Calculated properties

Ta2Ir2GaSb [I-42d, #122], at 600 K / r²SCAN / median heat-carrier MFP: 36 nm / median v_g (heat carriers): 2.4 km/s / median phonon scattering time for heat-carrying modes: 13 ps
CoFeTa4O12 [Cmmm, #65], at 300 K / r2SCAN+U / median heat-carrier MFP: 23 nm / median v_g (heat carriers): 2.7 km/s / median phonon scattering time for heat-carrying modes: 6.9 ps
Rb2TiP2 [Ibam], at 300 K / r2SCAN+rVV10 / median heat-carrier MFP: 9.0 nm / median v_g (heat carriers): 2.6 km/s / median phonon scattering time for heat-carrying modes: 3.1 ps
ZnNbO3F [C2/m, #12], at 600 K / r²SCAN / median heat-carrier MFP: 7.3 nm / median v_g (heat carriers): 2.9 km/s / median phonon scattering time for heat-carrying modes: 2.3 ps
Y2VO4(AsO4) [I-4m2], at 300 K / r²SCAN / median heat-carrier MFP: 33 nm / median v_g (heat carriers): 3.5 km/s / median phonon scattering time for heat-carrying modes: 9.3 ps
post-perovskite calcium ruthenium trioxide, at 300 K / r²SCAN / median heat-carrier MFP: 26 nm / median v_g (heat carriers): 3.6 km/s / median phonon scattering time for heat-carrying modes: 6.6 ps
Ca3SiO [Pnma, #62], at 300 K / r²SCAN / median heat-carrier MFP: 4.8 nm / median v_g (heat carriers): 2.8 km/s / median phonon scattering time for heat-carrying modes: 1.8 ps
SnVS3 [Pnma, #62], at 300 K / r2SCAN+rVV10 / median heat-carrier MFP: 10 nm / median v_g (heat carriers): 1.8 km/s / median phonon scattering time for heat-carrying modes: 5.6 ps
Cu3SbSe4 [P-43m, #215], at 300 K / r²SCAN / median heat-carrier MFP: 75 nm / median v_g (heat carriers): 2.0 km/s / median phonon scattering time for heat-carrying modes: 28 ps
TlHoSe2 [R-3m, #166], at 300 K / r2SCAN+rVV10 / median heat-carrier MFP: 9.8 nm / median v_g (heat carriers): 1.5 km/s / median phonon scattering time for heat-carrying modes: 7.2 ps
Cr4SiSe8 [F-43m, #216], at 300 K / r²SCAN / median heat-carrier MFP: 140 nm / median v_g (heat carriers): 2.3 km/s / median phonon scattering time for heat-carrying modes: 55 ps
AgMg2InSe4 [Cm, #8], at 300 K / r2SCAN+rVV10 / median heat-carrier MFP: 6.2 nm / median v_g (heat carriers): 1.5 km/s / median phonon scattering time for heat-carrying modes: 4.1 ps
Li2PdF6 [P42/mnm], at 300 K / r²SCAN / median heat-carrier MFP: 10 nm / median v_g (heat carriers): 2.5 km/s / median phonon scattering time for heat-carrying modes: 3.6 ps
LaAgOTe [P4/nmm, #129], at 300 K / r²SCAN / median heat-carrier MFP: 3.2 nm / median v_g (heat carriers): 2.0 km/s / median phonon scattering time for heat-carrying modes: 1.8 ps
KZnSb [P63/mmc, #194], at 300 K / r2SCAN+rVV10 / median heat-carrier MFP: 24 nm / median v_g (heat carriers): 2.3 km/s / median phonon scattering time for heat-carrying modes: 11 ps
M'-lutetium tantalate, at 600 K / r²SCAN / median heat-carrier MFP: 4.3 nm / median v_g (heat carriers): 2.5 km/s / median phonon scattering time for heat-carrying modes: 2.1 ps